Simulation summary

| formula | symmetry | functional | conventional cell volume [Å³] | number of formula units Z | volume per atom [Å³] |
|---|---|---|---|---|---|
| Bi4PdRh | P2/m | MS-B86bl | 145.8 | 1 | 24.30 |